DFT results

Compound; Symmetry; System; Method; Result
CaAgAlF6; P-31c; -; DFT (r2SCAN); "nearest neighbours (Al–F) 1.82 Å; nearest neighbours (Ca–F) 2.29 Å; nearest neighbours (Ag–F) 2.41 Å"
CsRe(H3PO4)(HPO4)2; P-1; -; DFT (r2SCAN); "mean Bader charge (Cs) 0.94 e; mean Bader charge (Re) 1.82 e; mean Bader charge (H) 0.67 e; mean Bader charge (P) 3.87 e; mean Bader charge (O) -1.48 e"
LiGe2N3; Cmc2_1; -; DFT (r2SCAN); "vibrational free energy (50 K) 85 meV/atom; vibrational free energy (100 K) 85 meV/atom; vibrational free energy (200 K) 79 meV/atom; vibrational free energy (298 K) 68 meV/atom; vibrational free energy (600 K) 1 meV/atom; vibrational free energy (1000 K) -141 meV/atom"
Mg3In2S6; R3; -; r2SCAN+rVV10; "shear modulus 17 GPa; Young's modulus 44 GPa"
Sn2TeI2; Pnma; -; r2SCAN+rVV10; energy of formation -0.4 eV per atom
RbInSe; Cmcm; -; DFT (PBEsol); volume 33 Å³ per atom
Li2CaSiO4; I-42m; (100) face; DFT (r2SCAN); surface energy 1.2 J/m²
Sc5TaC4; C2/m; -; DFT (r2SCAN); resistivity times mean free path along worst axis 77.7 ×10⁻¹⁶ Ω m²
delafossite AgInO2; -; silver on the indium site, at the chemical potentials of the host's decomposition phases; r2SCAN with HSE06 band edges; formation energy with Fermi level in mid gap 1.26 eV
C16H15ClN2OS; P-1; -; hybrid DFT (HSE06); "computed least direct gap 3.44 eV; computed band gap with spin-orbit coupling 3.44 eV"
Gd3Mg3PtGe2; P-62m; -; DFT (r2SCAN); volume 22 Å³ per atom
Fm-3m KF(100) on Pna21 CdP2(100); -; -; r2SCAN+rVV10; "work of separation 0.423 J/m²; shortest distance across 2.38 Å; interface dipole -1.64 eV"
HfCuGa5; P4/mmm; -; WC; volume 17 Å³ per atom
Ba2MgRuO6; Fm-3m; -; DFT (r2SCAN); bulk modulus 135 GPa
ScNbP; Pnma; -; DFT (r2SCAN); "unscreened plasma energy of free electrons 2.90 eV; least unscreened plasma energy over polarisations 2.25 eV; lowest plasmon 18.85 eV; sunlight absorbed by an opaque piece 48 %; daylight through a 10 nm film 23 %; width of hyperbolic range 0.00 eV"
Mg2Zn2STe3; Pmm2; -; SevenNet-0 (machine-learned potential); volume 29 Å³ per atom